1. CaMg₄Nd [R3m]: DFT-PBEsol unit cell volume (hexagonal axes) 489.3 Å³, number of formula units Z 3
2. 87R-carborundum: r2SCAN+D4 unit cell volume (hexagonal axes) 1786 Å³, number of atoms in the cell 174
3. BaAu₅Ga₂ [Immm]: DFT (r2SCAN) unit cell volume (16 atoms) 340.6 Å³, volume per atom 21.29 Å³
4. RbLa₂NbO₆ [C2/m]: DFT (r2SCAN) unit cell volume (Z = 4) 648.0 Å³
5. Y₂Cr₃Al [R3̄m]: optPBE-vdW unit cell volume (hexagonal axes, Z = 3) 315.8 Å³
6. ScZr₂CS₂ [R3̄m]: DFT (r2SCAN) unit cell volume (hexagonal axes) 292.5 Å³, number of formula units Z 3
7. Sc₃In₂N₅ [I4/mmm]: DFT-PBEsol unit cell volume 235.3 Å³, number of formula units Z 2, volume per atom 11.76 Å³
8. Cu₂BeS₂ [I4̄2d]: r2SCAN+rVV10 unit cell volume (20 atoms) 313.0 Å³
9. La3Pb7 [Cmmm]: PET-OMat-S (machine-learned potential) unit cell volume 624.7 Å³, number of formula units Z 2, volume per atom 31.24 Å³
10. titanium orthosilicate [Cmmm]: DFT (LDA) unit cell volume (12 atoms) 107.3 Å³
11. CaNi₂As₂ [I4/mmm]: SevenNet-0 (machine-learned potential) unit cell volume 166.8 Å³, number of atoms in the cell 10
12. CaAuO2 [C2/m]: DFT (r2SCAN) unit cell volume 224.9 Å³, number of atoms in the cell 16